Calculated properties

Task: estimate the r2SCAN meta-GGA result for Cs₃CeY₃Se₈ [R3̄m].
Answer: r²SCAN energy gap without spin-orbit interaction 1.09 eV

Task: estimate the r2SCAN meta-GGA result for GaPSe3S [P1].
Answer: r²SCAN energy gap without spin-orbit interaction 1.82 eV

Q: What does r2SCAN meta-GGA give for AuGaI4 [I-4]?
A: The r²SCAN energy gap without spin-orbit interaction is 2.24 eV.

Q: What does r2SCAN meta-GGA give for CeMgCl₆ [C2/m]?
A: The r²SCAN energy gap without spin-orbit interaction is 1.49 eV.

Q: What does r2SCAN meta-GGA give for C12H13NO4 [P-1]?
A: The r²SCAN energy gap without spin-orbit interaction is 2.43 eV.

Task: estimate the r2SCAN meta-GGA result for Cs₂LiAl₃F₁₂ [R3̄m].
Answer: r²SCAN energy gap without spin-orbit interaction 8.32 eV

Task: estimate the r2SCAN meta-GGA result for K₂WO₃S [C2/m].
Answer: r²SCAN energy gap without spin-orbit interaction 3.87 eV

Q: What does r2SCAN meta-GGA give for Rb₃I₂Br [P3̄m1]?
A: The r²SCAN energy gap without spin-orbit interaction is 4.46 eV.

Q: What does r2SCAN meta-GGA give for Sn₂GeTe₃ [Pm]?
A: The r²SCAN energy gap without spin-orbit interaction is 0.19 eV.